| crystal | space group | system | method | cleaving energy [J/m²] |
|---|---|---|---|---|
| AsSeCl | C2/m | sheet, 2-layer-thick film | HSE06+D3 | 0.20 |